{"formula": "YAgSe2", "sg": "P212121", "xc": "HSE06", "cell volume (16 atoms) [Å³]": 400.7}
{"formula": "ZrNiSi", "sg": "C2/m", "xc": "HSE06", "volume of the unit cell (12 atoms) [Å³]": 178.3, "volume per atom [Å³]": 14.86}
{"formula": "CdZnSeTe", "sg": "Pmm2", "xc": "Stillinger-Weber (force field)", "unit cell volume [Å³]": 112.0, "number of formula units Z": 1, "volume per atom [Å³]": 28.01}
{"formula": "Ruddlesden–Popper Ba3Zr2O7", "xc": "PBEsol", "unit cell volume [Å³]": 378.1, "number of formula units Z": 2, "volume per atom [Å³]": 15.76}
{"formula": "Na3Bi2SbTe6", "sg": "C2/m", "xc": "r²SCAN+rVV10", "conventional cell volume (24 atoms) [Å³]": 765.6}
{"formula": "TiPt2Ni", "sg": "I-4m2", "xc": "PBEsol", "unit cell volume [Å³]": 110.2, "number of formula units Z": 2}
{"formula": "Li3Cl", "sg": "P63/m", "xc": "r²SCAN", "unit-cell volume (Z = 2) [Å³]": 224.2}
{"formula": "Pd4Se", "sg": "P-421c", "xc": "r²SCAN+SOC", "volume of the unit cell (Z = 2) [Å³]": 158.2, "volume per atom [Å³]": 15.82}
{"formula": "Ca2Rh3Zn", "sg": "R-3m", "xc": "PBEsol", "volume of the conventional unit cell (hexagonal axes) [Å³]": 311.0, "number of atoms in the cell": 18, "volume per atom [Å³]": 17.28}
{"formula": "ordered Cd0.4Hg0.2Zn0.4Se0.8S0.2", "sg": "Cm", "xc": "PET-OMAD-S (machine-learned potential)", "unit-cell volume (20 atoms) [Å³]": 500.4}
{"formula": "CsBiS2", "sg": "R-3m", "xc": "PBE", "volume of the unit cell (hexagonal axes, Z = 3) [Å³]": 375.5}
{"formula": "SrMgAu2Ge", "sg": "Imm2", "xc": "r²SCAN", "conventional cell volume [Å³]": 222.0, "number of atoms in the cell": 10, "volume per atom [Å³]": 22.20}
{"formula": "GeSiO4", "sg": "Cmmm", "xc": "TPSS", "volume of the unit cell [Å³]": 105.6, "number of formula units Z": 2, "volume per atom [Å³]": 8.800}
{"formula": "SrIn2Si2", "sg": "P4mm", "xc": "PET-OMat-S (machine-learned potential)", "volume of the conventional unit cell (Z = 1) [Å³]": 152.6, "volume per atom [Å³]": 30.51}
{"formula": "Ba2Cu2Te2Se", "sg": "R-3m", "xc": "PBE", "unit cell volume (hexagonal axes) [Å³]": 634.2, "number of atoms in the cell": 21, "volume per atom [Å³]": 30.20}
{"formula": "α-scandium", "xc": "HSE06", "conventional cell volume [Å³]": 50.49, "number of atoms in the cell": 2}
{"formula": "Al3P2As", "sg": "Imm2", "xc": "LDA", "unit cell volume (12 atoms) [Å³]": 250.7, "volume per atom [Å³]": 20.89}
{"formula": "LaSr4", "sg": "R-3m", "xc": "LDA", "unit cell volume (hexagonal axes) [Å³]": 656.8, "number of formula units Z": 3, "volume per atom [Å³]": 43.79}
{"formula": "Mg6Cu16Si7", "sg": "Fm-3m", "xc": "r²SCAN", "unit cell volume [Å³]": 1554, "number of atoms in the cell": 116}
{"formula": "β-TeO2", "sg": "Pbca", "xc": "HSE06+D3", "unit cell volume (Z = 8) [Å³]": 376.6}
{"formula": "BeCdGe2As4", "sg": "I-4", "xc": "HISS", "unit cell volume (16 atoms) [Å³]": 352.9}
{"formula": "Mg4SSe3", "sg": "Pm-3m", "xc": "PBEsol", "cell volume [Å³]": 156.1, "number of formula units Z": 1}
{"formula": "RuRhNi2", "sg": "I-4m2", "xc": "r²SCAN", "cell volume V (8 atoms) [Å³]": 96.43, "volume per atom [Å³]": 12.05}
{"formula": "CdMg2ZnO4", "sg": "Amm2", "xc": "PBEsol", "unit cell volume [Å³]": 215.7, "number of formula units Z": 2}
{"formula": "Cu2Al3", "sg": "P-3m1", "xc": "HSE06", "unit cell volume [Å³]": 73.94, "number of formula units Z": 1, "volume per atom [Å³]": 14.79}
{"formula": "Tl3TeO3F3", "sg": "R3", "xc": "PBEsol", "unit cell volume (hexagonal axes) [Å³]": 570.9, "number of atoms in the cell": 30}
{"formula": "Pt2Mo-type VNi2", "sg": "Immm", "xc": "r²SCAN", "volume of the conventional unit cell [Å³]": 66.54, "number of atoms in the cell": 6}
{"formula": "CsKNaYCl6", "sg": "F-43m", "xc": "r²SCAN", "volume of the conventional unit cell [Å³]": 1206, "number of atoms in the cell": 40, "volume per atom [Å³]": 30.16}
{"formula": "SrLaAg2Ge2", "sg": "P-3m1", "xc": "PBEsol", "remark": "doubtful: it relaxed to a cell whose proportions differ from the given one's by over 8%", "unit cell volume [Å³]": 142.7, "number of formula units Z": 1, "volume per atom [Å³]": 23.78}
{"formula": "TiRuS3", "sg": "P21/c", "xc": "r²SCAN+rVV10", "unit cell volume (20 atoms) [Å³]": 331.0, "volume per atom [Å³]": 16.55}
{"formula": "Er2LuHg6", "sg": "P-3m1", "xc": "r²SCAN", "unit cell volume (Z = 1) [Å³]": 210.4, "volume per atom [Å³]": 23.38}
{"formula": "Cm(OH)2Cl", "sg": "P21/m", "xc": "r²SCAN", "volume of the unit cell (12 atoms) [Å³]": 149.9}